Computed values

HfPtSe3Te in C2/m | r2SCAN+D3(BJ) | ΔEf: -0.84 eV per atom
Ti2OF5 in P3221 | r2SCAN+U | convex hull distance ΔE_hull: 21 meV atom⁻¹ | ρ: 3.05 g/cm³
Ba2NiTe4O10Cl2 in P-1 | r2SCAN+U | elastic modulus c44: 21.3 GPa | elastic modulus c55: 29.7 GPa | elastic modulus c66: 23.1 GPa | elastic modulus c14: -4.5 GPa | elastic modulus c15: -15.6 GPa | elastic modulus c16: 11.1 GPa
bcc magnesium metal | DFT (r2SCAN) | averaged Mg self-IFC: 50 N/m
(0001) triple perovskite barium cobalt niobate surface, outermost layer half a plane of Co, subsurface BaO3 | r2SCAN+U | sphere-integrated magnetic moment of the topmost cobalt atoms: 2.31 μB
ScPtCuSn in F-43m | mBEEF | calculated bandgap energy: 0.00 eV
NbCo10B3 in Fm-3m | DFT (r2SCAN) | shortest Co–B distance: 2.06 Å | shortest Nb–Co distance: 2.41 Å
Pt3Cu3In2 in Pmmm | DFT (r2SCAN) | elastic modulus c44: 69.3 GPa | elastic modulus c55: 71.0 GPa | elastic modulus c66: 90.4 GPa
Nb2MoO8 in Cmm2, start: r²SCAN | G0W0@r2SCAN | smallest vertical quasi-particle gap at the G₀W₀ level with an r²SCAN reference: 3.12 eV | offset of the smallest direct gap above the band gap in G0W0 starting from r2SCAN: 0.09 eV
NiIn8Se7 in R3m | r2SCAN+rVV10 | volume: 26.9 Å³/atom
Ca2Pd5Zn4 in Fmmm | DFT (r2SCAN) | ΔEf: -0.59 eV per atom
Pb3SSe2 in P-1, neutral vacant lead site (Va_Pb) (site 1 of 4), 24-atom supercell, referenced to the pure elements | DFT (PBEsol) | E_form: 2.22 eV
Ho2O2(CN2) in P-3m1 | r2SCAN+rVV10 | volume: 13.5 Å³/atom
HfTiS4 in P-3m1, 3 + 3 superlattice | r2SCAN+D3(BJ) | volume: 20.8 Å³/atom
Pd3Pt3Al2 in Pmmm | DFT (r2SCAN) | absorption cross section per particle volume (C_abs/V) for a small sphere immersed in water, 400 to 700 nm: 12 μm²/μm³ | absorption cross section per particle volume (C_abs/V) for a small sphere immersed in water, 700 to 1350 nm: 4.8 μm²/μm³
Li3CuHf2Se6 in C2/m | DFT (r2SCAN) | ΔEf: -1.30 eV per atom